Calculated properties

Compound & Symmetry & Method & Wavelength of the reflectance dip [nm] & Reflectance at the dip [%] \\
\hline
NaAg$_{4}$Br$_{6}$ & Amm2, orthorhombic & r2SCAN+rVV10 & 690 & 4 \\
InMoS$_{2}$ & P6$_{3}$/mmc, hexagonal & r2SCAN+rVV10 & 690 & 27 \\
CaAlGe & P-6m2, hexagonal & r2SCAN meta-GGA & 430 & 42 \\
AsTe2 & Pnma & r2SCAN+rVV10 & 550 & 49 \\